Computed values

According to r2SCAN+rVV10, InSrBr2Cl (P2_1/m, no. 11) has a field gradient Vzz (Sr) of 0.49 ×10²¹ V/m², a field gradient's asymmetry (Sr) of 0.44, a quadrupole coupling size (Sr) of 3.58 MHz, a highest NQR line (Sr) of 0.588 MHz, a field gradient Vzz (In) of 3.86 ×10²¹ V/m² and a field gradient's asymmetry (In) of 0.76.
At the r²SCAN level, Al2ZnY2 (P4/mbm, no. 127) shows a field gradient Vzz (Al) of -3.06 ×10²¹ V/m², a field gradient's asymmetry (Al) of 0.46, a quadrupole coupling size (Al) of 10.9 MHz and a highest NQR line (Al) of 3.13 MHz.
According to r²SCAN, Al2ZnMo (I4/mmm, no. 139) has a field gradient Vzz (Mo) of -13.9 ×10²¹ V/m², a field gradient's asymmetry (Mo) of 0.00, a quadrupole coupling size (Mo) of 7.40 MHz, a highest NQR line (Mo) of 2.22 MHz, a field gradient Vzz (Zn) of 7.57 ×10²¹ V/m² and a field gradient's asymmetry (Zn) of 0.00.
At the r²SCAN level, KLiSeO3·2H2O (P1, no. 1) shows a field gradient Vzz (K) of 1.75 ×10²¹ V/m², a field gradient's asymmetry (K) of 0.70, a quadrupole coupling size (K) of 2.55 MHz, a highest NQR line (K) of 1.37 MHz, a field gradient Vzz (Li) of 0.082 ×10²¹ V/m² and a field gradient's asymmetry (Li) of 0.63.